According to HSE06 hybrid DFT, Ga<sub>4</sub>PSb<sub>3</sub> (No. 156) has a unit-cell volume (8 atoms) of 213.7 Å³.
According to SevenNet-0 (machine-learned potential), InGaAlSb<sub>3</sub> (indium gallium aluminum antimonide) (No. 156) has a unit-cell volume of 193.2 Å³, a number of atoms in the cell of 6 and a volume per atom of 32.20 Å³.
At the vdW-DF3-opt1 level, Sr<sub>3</sub>MoO<sub>6</sub> (strontium molybdenum oxide) (No. 12) shows a unit-cell volume (Z = 2) of 292.2 Å³ and a volume per atom of 14.61 Å³.
According to r2SCAN meta-GGA, Sr2PtCu3Ge4 (P-4m2) has a unit-cell volume of 187.6 Å³ and a number of formula units Z of 1.
At the rev-vdW-DF2 level, Lu<sub>2</sub>Ge<sub>2</sub>O<sub>5</sub> (No. 164) shows a unit-cell volume (Z = 1) of 128.6 Å³.
According to WC, BeRuSi (beryllium ruthenium silicide) (No. 107) has a unit-cell volume (Z = 2) of 66.79 Å³.
According to PBEsol+D3(BJ)+SOC, zinc telluride has a unit-cell volume (8 atoms) of 216.1 Å³ and a volume per atom of 27.01 Å³.
At the DFT (PBE) level, Sr2Mn14In3 (R-3) shows a unit-cell volume (hexagonal axes, Z = 3) of 1011 Å³ and a volume per atom of 17.74 Å³.
At the optB88-vdW level, BaYBi intermetallic (No. 139) shows a unit-cell volume of 446.7 Å³ and a number of formula units Z of 4.
According to PET-OMat-S (machine-learned potential), VTiSi4 (Amm2) has a unit-cell volume of 164.8 Å³ and a number of atoms in the cell of 12.
At the DFT-LDA level, Ti<sub>6</sub>PdPt intermetallic (No. 200) shows a unit-cell volume of 120.3 Å³ and a number of atoms in the cell of 8.
According to r2SCAN+rVV10, VGa<sub>2</sub> intermetallic (No. 180) has a unit-cell volume (Z = 3) of 132.0 Å³ and a volume per atom of 14.67 Å³.
At the DFT (PBE) level, SnGeSi2O8 (C2) shows a unit-cell volume (24 atoms) of 390.4 Å³ and a volume per atom of 16.27 Å³.
According to r2SCAN meta-GGA, Pd<sub>3</sub>AuAs<sub>8</sub> (palladium gold arsenide) (No. 148) has a unit-cell volume (hexagonal axes, Z = 3) of 674.3 Å³.
According to Stillinger-Weber (force field), beta-HgS (F-43m) has a unit-cell volume (Z = 4) of 201.0 Å³.
According to MACE-MPA-0 (machine-learned potential), Ba2Y2O5 (C2/m) has a unit-cell volume of 323.3 Å³, a number of atoms in the cell of 18 and a volume per atom of 17.96 Å³.
At the r2SCAN meta-GGA level, Sc<sub>2</sub>Co<sub>2</sub>Ge<sub>3</sub> (scandium cobalt germanide) (No. 63) shows a unit-cell volume of 434.7 Å³ and a number of formula units Z of 4.
At the r2SCAN+rVV10 level, LiReO<sub>2</sub>F<sub>4</sub> (No. 113) shows a unit-cell volume (Z = 2) of 189.0 Å³.
According to MACE-MPA-0+D3(BJ) (machine-learned potential), In2Al2Te5S (Cm) has a unit-cell volume of 593.3 Å³, a number of atoms in the cell of 20 and a volume per atom of 29.67 Å³.
According to r2SCAN meta-GGA, Sr<sub>4</sub>Ti<sub>4</sub>O<sub>11</sub> (strontium titanium oxide) (No. 38) has a unit-cell volume (Z = 2) of 479.6 Å³ and a volume per atom of 12.62 Å³.
At the HSE06 hybrid DFT level, Mg4Pt3AuGa2 (C2) shows a unit-cell volume (Z = 2) of 356.6 Å³.
At the SevenNet-0 (machine-learned potential) level, CaCuOS (P4/nmm) shows a unit-cell volume of 152.8 Å³ and a number of formula units Z of 2.
At the PET-OMat-S (machine-learned potential) level, Hf<sub>2</sub>TaCN<sub>2</sub> (No. 107) shows a unit-cell volume of 139.6 Å³, a number of formula units Z of 2 and a volume per atom of 11.63 Å³.
According to DFT (PBEsol), NbPd<sub>2</sub>Sn intermetallic (No. 225) has a unit-cell volume of 267.6 Å³ and a number of formula units Z of 4.